First-principles data

When TaFeB4 (tantalum iron boride) (P6/mmm) is calculated with DFT (r2SCAN), the enthalpy of formation is -0.36 eV atom⁻¹.
We ran r2SCAN+D3(BJ) on Hf3Zr2Se7Te3 (P3m1) and found that its enthalpy of formation is -1.39 eV atom⁻¹.
We ran optB86b-vdW on intermetallic RuIr3 (Pmmm) and found that its enthalpy of formation is -0.03 eV atom⁻¹.
When MnBr2·2H2O (C2/m) is calculated with r2SCAN+U+rVV10, the enthalpy of formation is -1.16 eV atom⁻¹.
We ran r2SCAN+U on Nd8MnCr7O24 (P-1) and found that its enthalpy of formation is -3.12 eV atom⁻¹.
When Na2TiGeO5 (P4/nmm) is calculated with DFT (r2SCAN), the enthalpy of formation is -2.44 eV atom⁻¹.
When Ag3In2I5 (silver indium iodide) (C2/m) is calculated with PET-MAD-S 1.6 (machine-learned potential), the enthalpy of formation is -0.47 eV atom⁻¹.
When Nb4Si2BC (P312) is calculated with DFT (PBEsol), the enthalpy of formation is -0.64 eV atom⁻¹.